Computed values

Calculations on Ge(111) contacted by WP2 with r²SCAN with HSE06 band edges (remark: this method failed its lab check) yield an Ec − EF at the interface of 0.59 eV and an EF − Ev at the interface of 0.06 eV.
Calculations on a cubic FeCo(110)/tetragonal AgLaOS(001) stack with r²SCAN+rVV10 with HSE06 band edges (remark: this method failed a lab check: a barrier's change between two metals on one substrate) yield an Ec − EF at the interface of 1.71 eV and an EF − Ev at the interface of 0.684 eV.